Computed values

- Ba2SeO5 in I4mm, holes: HSE06 + spin-orbit coupling (remark: The holes are so heavy that they may hop rather than move in bands, which the calculation assumes) thermopower at 600 K for a doping level of 1e+18 cm⁻³ 806 uV/K, thermopower at 600 K for a doping level of 1e+19 cm⁻³ 607 uV/K, thermopower at 600 K for a doping level of 1e+20 cm⁻³ 409 uV/K, thermopower at 600 K for a doping level of 1e+21 cm⁻³ 213 uV/K
- Al2MgSe2Te2 in C2, no. 5, electrons as charge carriers: HSE06 + spin-orbit coupling thermopower at 600 K for a doping level of 1e+18 cm⁻³ -444 uV/K, thermopower at 600 K for a doping level of 1e+19 cm⁻³ -252 uV/K, thermopower at 600 K for a doping level of 1e+20 cm⁻³ -105 uV/K
- Ga4O8Si in C2/m, no. 12, p-type conduction: r²SCAN + spin-orbit coupling (remark: The holes are so heavy that they may hop rather than move in bands, which the calculation assumes) thermopower at 600 K for a doping level of 1e+18 cm⁻³ 773 uV/K, thermopower at 600 K for a doping level of 1e+19 cm⁻³ 575 uV/K, thermopower at 600 K for a doping level of 1e+20 cm⁻³ 376 uV/K, thermopower at 600 K for a doping level of 1e+21 cm⁻³ 178 uV/K
- V2O5 in Pnma, holes: r²SCAN + spin-orbit coupling thermopower at 600 K for a doping level of 1e+18 cm⁻³ 821 uV/K, thermopower at 600 K for a doping level of 1e+19 cm⁻³ 622 uV/K, thermopower at 600 K for a doping level of 1e+20 cm⁻³ 424 uV/K, thermopower at 600 K for a doping level of 1e+21 cm⁻³ 229 uV/K
- half-Heusler BiPdSc, p-type conduction: r²SCAN + spin-orbit coupling (remark: The undoped crystal's own electrons and holes change the coefficient by 10 μV/K or more up to 10¹⁹ per cm³ at 300 K, up to 10²⁰ at 600 K and up to 10²⁰ at 900 K, and the second set's often at heavier doping and lower temperature too. Those values hang on the gap, and on giving electrons and holes the same relaxation time. HSE06 gives these bands a gap of 0.24 eV) thermopower at 600 K for a doping level of 1e+18 cm⁻³ 28 uV/K, thermopower at 600 K for a doping level of 1e+19 cm⁻³ 73 uV/K, thermopower at 600 K for a doping level of 1e+20 cm⁻³ 153 uV/K, thermopower at 600 K for a doping level of 1e+21 cm⁻³ 52 uV/K
- As2Te5 in C2/m, no. 12, p-type conduction: HSE06 + spin-orbit coupling thermopower at 600 K for a doping level of 1e+18 cm⁻³ 13 uV/K, thermopower at 600 K for a doping level of 1e+19 cm⁻³ 26 uV/K, thermopower at 600 K for a doping level of 1e+20 cm⁻³ 87 uV/K, thermopower at 600 K for a doping level of 1e+21 cm⁻³ 56 uV/K
- AgBiO8S2 in R-3, no. 148, electrons as charge carriers: r²SCAN + spin-orbit coupling thermopower at 600 K for a doping level of 1e+18 cm⁻³ -675 uV/K, thermopower at 600 K for a doping level of 1e+19 cm⁻³ -477 uV/K, thermopower at 600 K for a doping level of 1e+20 cm⁻³ -282 uV/K, thermopower at 600 K for a doping level of 1e+21 cm⁻³ -106 uV/K
- BaSiO3 (barium metasilicate) in C2/c, no. 15, p-type conduction: HSE06 + spin-orbit coupling (remark: The holes are so heavy that they may hop rather than move in bands, which the calculation assumes) thermopower at 600 K for a doping level of 1e+18 cm⁻³ 788 uV/K, thermopower at 600 K for a doping level of 1e+19 cm⁻³ 590 uV/K, thermopower at 600 K for a doping level of 1e+20 cm⁻³ 392 uV/K, thermopower at 600 K for a doping level of 1e+21 cm⁻³ 198 uV/K
- lead palladium bromide (Pb2PdBr6) in P21/c, no. 14, electrons as charge carriers: HSE06 + spin-orbit coupling thermopower at 600 K for a doping level of 1e+18 cm⁻³ -718 uV/K, thermopower at 600 K for a doping level of 1e+19 cm⁻³ -520 uV/K, thermopower at 600 K for a doping level of 1e+20 cm⁻³ -322 uV/K, thermopower at 600 K for a doping level of 1e+21 cm⁻³ -124 uV/K
- Nd4O4Se3 in Amm2, no. 38, p-type conduction: HSE06 thermopower at 600 K for a doping level of 1e+18 cm⁻³ 695 uV/K, thermopower at 600 K for a doping level of 1e+19 cm⁻³ 497 uV/K, thermopower at 600 K for a doping level of 1e+20 cm⁻³ 299 uV/K, thermopower at 600 K for a doping level of 1e+21 cm⁻³ 106 uV/K
- strontium zirconium oxide (Sr6ZrO8) in Fm-3m, no. 225, p-type conduction: r²SCAN + spin-orbit coupling thermopower at 600 K for a doping level of 1e+18 cm⁻³ 843 uV/K, thermopower at 600 K for a doping level of 1e+19 cm⁻³ 645 uV/K, thermopower at 600 K for a doping level of 1e+20 cm⁻³ 447 uV/K, thermopower at 600 K for a doping level of 1e+21 cm⁻³ 250 uV/K
- As4BeMgSi2 in I-4, no. 82, p-type conduction: r²SCAN + spin-orbit coupling thermopower at 600 K for a doping level of 1e+18 cm⁻³ 620 uV/K, thermopower at 600 K for a doping level of 1e+19 cm⁻³ 423 uV/K, thermopower at 600 K for a doping level of 1e+20 cm⁻³ 238 uV/K, thermopower at 600 K for a doping level of 1e+21 cm⁻³ 105 uV/K
- lithium rhodium hydride (Li4RhH5) in I4/mmm, no. 139, p-type conduction: r²SCAN + spin-orbit coupling (remark: The undoped crystal's own electrons and holes change the coefficient by 10 μV/K or more up to 10²¹ per cm³ at 300 K, up to 10²¹ at 600 K and up to 10²¹ at 900 K, and the second set's often at heavier doping and lower temperature too. Those values, of which some even have their sign reversed, hang on the overlap, and on giving electrons and holes the same relaxation time. r2SCAN can close a real gap) thermopower at 600 K for a doping level of 1e+18 cm⁻³ -1 uV/K, thermopower at 600 K for a doping level of 1e+19 cm⁻³ -2 uV/K, thermopower at 600 K for a doping level of 1e+20 cm⁻³ -2 uV/K, thermopower at 600 K for a doping level of 1e+21 cm⁻³ -2 uV/K
- DyCuPb intermetallic in P63mc, no. 186, electrons as charge carriers: HSE06 thermopower at 600 K for a doping level of 1e+18 cm⁻³ -20 uV/K, thermopower at 600 K for a doping level of 1e+19 cm⁻³ -20 uV/K, thermopower at 600 K for a doping level of 1e+20 cm⁻³ -20 uV/K, thermopower at 600 K for a doping level of 1e+21 cm⁻³ -22 uV/K
- Ag2HgSe3SiTe in Cm, no. 8, p-type conduction: HSE06 + spin-orbit coupling thermopower at 600 K for a doping level of 1e+18 cm⁻³ 664 uV/K, thermopower at 600 K for a doping level of 1e+19 cm⁻³ 466 uV/K, thermopower at 600 K for a doping level of 1e+20 cm⁻³ 271 uV/K, thermopower at 600 K for a doping level of 1e+21 cm⁻³ 91 uV/K
- K2PtCl4 (potassium tetrachloroplatinate) in P4/mmm, no. 123, electrons as charge carriers: HSE06 + spin-orbit coupling thermopower at 600 K for a doping level of 1e+18 cm⁻³ -622 uV/K, thermopower at 600 K for a doping level of 1e+19 cm⁻³ -424 uV/K, thermopower at 600 K for a doping level of 1e+20 cm⁻³ -233 uV/K, thermopower at 600 K for a doping level of 1e+21 cm⁻³ -80 uV/K
- K2ZnBr4 in P21/m, electrons: HSE06 + spin-orbit coupling thermopower at 600 K for a doping level of 1e+18 cm⁻³ -457 uV/K, thermopower at 600 K for a doping level of 1e+19 cm⁻³ -263 uV/K, thermopower at 600 K for a doping level of 1e+20 cm⁻³ -100 uV/K
- Ba2GeP2 in P21/c, no. 14, electrons as charge carriers: HSE06 + spin-orbit coupling thermopower at 600 K for a doping level of 1e+18 cm⁻³ -603 uV/K, thermopower at 600 K for a doping level of 1e+19 cm⁻³ -406 uV/K, thermopower at 600 K for a doping level of 1e+20 cm⁻³ -215 uV/K, thermopower at 600 K for a doping level of 1e+21 cm⁻³ -60 uV/K
- cinnabar (HgS) in P3221, electrons: HSE06 + spin-orbit coupling thermopower at 600 K for a doping level of 1e+18 cm⁻³ -495 uV/K, thermopower at 600 K for a doping level of 1e+19 cm⁻³ -298 uV/K, thermopower at 600 K for a doping level of 1e+20 cm⁻³ -122 uV/K
- HfNCl in R-3m, electrons: r²SCAN + spin-orbit coupling thermopower at 600 K for a doping level of 1e+18 cm⁻³ -657 uV/K, thermopower at 600 K for a doping level of 1e+19 cm⁻³ -459 uV/K, thermopower at 600 K for a doping level of 1e+20 cm⁻³ -260 uV/K, thermopower at 600 K for a doping level of 1e+21 cm⁻³ -75 uV/K
- thallium indium disulfide-III, p-type conduction: r²SCAN + spin-orbit coupling (remark: The undoped crystal's own electrons and holes change the coefficient by 10 μV/K or more up to 10¹⁸ per cm³ at 600 K and up to 10¹⁹ at 900 K, and the second set's often at heavier doping and lower temperature too. Those values hang on the gap, and on giving electrons and holes the same relaxation time. r2SCAN usually makes a gap too narrow. HSE06 gives these bands a gap of 0.82 eV) thermopower at 600 K for a doping level of 1e+18 cm⁻³ 450 uV/K, thermopower at 600 K for a doping level of 1e+19 cm⁻³ 357 uV/K, thermopower at 600 K for a doping level of 1e+20 cm⁻³ 169 uV/K
- AgCuHgSe4Si in I-4, no. 82, electrons as charge carriers: HSE06 + spin-orbit coupling thermopower at 600 K for a doping level of 1e+18 cm⁻³ -310 uV/K, thermopower at 600 K for a doping level of 1e+19 cm⁻³ -138 uV/K, thermopower at 600 K for a doping level of 1e+20 cm⁻³ -69 uV/K
- AuGe2S2 in C2/m, no. 12, p-type conduction: HSE06 + spin-orbit coupling thermopower at 600 K for a doping level of 1e+18 cm⁻³ 22 uV/K, thermopower at 600 K for a doping level of 1e+19 cm⁻³ 22 uV/K, thermopower at 600 K for a doping level of 1e+20 cm⁻³ 22 uV/K, thermopower at 600 K for a doping level of 1e+21 cm⁻³ 16 uV/K
- nalipoite (Li2NaO4P), electrons as charge carriers: r²SCAN + spin-orbit coupling thermopower at 600 K for a doping level of 1e+18 cm⁻³ -512 uV/K, thermopower at 600 K for a doping level of 1e+19 cm⁻³ -316 uV/K, thermopower at 600 K for a doping level of 1e+20 cm⁻³ -138 uV/K
- rock-salt RbH in Fm-3m, electrons: r²SCAN + spin-orbit coupling thermopower at 600 K for a doping level of 1e+18 cm⁻³ -614 uV/K, thermopower at 600 K for a doping level of 1e+19 cm⁻³ -416 uV/K, thermopower at 600 K for a doping level of 1e+20 cm⁻³ -225 uV/K, thermopower at 600 K for a doping level of 1e+21 cm⁻³ -76 uV/K
- thulium rhodium carbide (TmRh3C) in Pm-3m, no. 221, electrons as charge carriers: HSE06 thermopower at 600 K for a doping level of 1e+18 cm⁻³ -5 uV/K, thermopower at 600 K for a doping level of 1e+19 cm⁻³ -6 uV/K, thermopower at 600 K for a doping level of 1e+20 cm⁻³ -9 uV/K, thermopower at 600 K for a doping level of 1e+21 cm⁻³ -22 uV/K
- quartz-type boron arsenate, p-type conduction: r²SCAN + spin-orbit coupling (remark: The holes are so heavy that they may hop rather than move in bands, which the calculation assumes) thermopower at 600 K for a doping level of 1e+18 cm⁻³ 861 uV/K, thermopower at 600 K for a doping level of 1e+19 cm⁻³ 662 uV/K, thermopower at 600 K for a doping level of 1e+20 cm⁻³ 464 uV/K, thermopower at 600 K for a doping level of 1e+21 cm⁻³ 265 uV/K
- Na2MgAlF7 in Imma, holes: r²SCAN + spin-orbit coupling (remark: The holes are so heavy that they may hop rather than move in bands, which the calculation assumes) thermopower at 600 K for a doping level of 1e+18 cm⁻³ 851 uV/K, thermopower at 600 K for a doping level of 1e+19 cm⁻³ 652 uV/K, thermopower at 600 K for a doping level of 1e+20 cm⁻³ 454 uV/K, thermopower at 600 K for a doping level of 1e+21 cm⁻³ 256 uV/K
- lanthanum magnesium gold phosphide (LaMgAuP2) in P3m1, no. 156, electrons as charge carriers: r²SCAN + spin-orbit coupling (remark: The undoped crystal's own electrons and holes change the coefficient by 10 μV/K or more up to 10¹⁸ per cm³ at 600 K and up to 10¹⁹ at 900 K, and the second set's often at heavier doping and lower temperature too. Those values hang on the gap, and on giving electrons and holes the same relaxation time. r2SCAN usually makes a gap too narrow. HSE06 gives these bands a gap of 0.81 eV) thermopower at 600 K for a doping level of 1e+18 cm⁻³ -510 uV/K, thermopower at 600 K for a doping level of 1e+19 cm⁻³ -436 uV/K, thermopower at 600 K for a doping level of 1e+20 cm⁻³ -244 uV/K, thermopower at 600 K for a doping level of 1e+21 cm⁻³ -89 uV/K
- CuPS3Tl in P21/c, no. 14, p-type conduction: r²SCAN + spin-orbit coupling (remark: The holes are so heavy that they may hop rather than move in bands, which the calculation assumes) thermopower at 600 K for a doping level of 1e+18 cm⁻³ 776 uV/K, thermopower at 600 K for a doping level of 1e+19 cm⁻³ 577 uV/K, thermopower at 600 K for a doping level of 1e+20 cm⁻³ 379 uV/K, thermopower at 600 K for a doping level of 1e+21 cm⁻³ 180 uV/K
- In7AlP8 in F-43m, electrons: HSE06 + spin-orbit coupling thermopower at 600 K for a doping level of 1e+18 cm⁻³ -309 uV/K, thermopower at 600 K for a doping level of 1e+19 cm⁻³ -136 uV/K, thermopower at 600 K for a doping level of 1e+20 cm⁻³ -58 uV/K
- bismuth ruthenium selenide (BiRuSe) in P21/c, no. 14, p-type conduction: HSE06 + spin-orbit coupling thermopower at 600 K for a doping level of 1e+18 cm⁻³ 634 uV/K, thermopower at 600 K for a doping level of 1e+19 cm⁻³ 440 uV/K, thermopower at 600 K for a doping level of 1e+20 cm⁻³ 254 uV/K, thermopower at 600 K for a doping level of 1e+21 cm⁻³ 106 uV/K